DFT results

compound; theory; remark; formation energy [eV per atom]
a-S₀.₆₇Si₀.₂Ge₀.₁₃; r2SCAN+D3; a learned potential made the glass; -0.491
amorphous Ge21As7Te72; r2SCAN+D3; a learned potential made the glass; 0.067
a-Se₀.₇Ge₀.₁₈Sb₀.₁₂; r2SCAN+D3; a learned potential made the glass; -0.154
a-Se₀.₇₀₅Sb₀.₁₂S₀.₁₀₅Si₀.₀₇; r2SCAN+D3; "a learned potential made the glass; the network and its density may be an artifact of the potential"; -0.099
a-S₀.₆₅As₀.₂₂Ga₀.₁₃; r2SCAN+D3; a learned potential made the glass; -0.226
amorphous silicon aluminum oxynitride (Si₀.₆₉Al₀.₃₁O₀.₉₈₁N₀.₅₇₆); DFT (r2SCAN); a learned potential made the glass; -2.203
amorphous Si45Ta38Al17 oxynitride with 38% N; DFT (r2SCAN); a learned potential made the glass; -2.127
a-Mg₀.₅₉Si₀.₄₁O₁.₄₁; DFT (r2SCAN); a learned potential made the glass; -2.931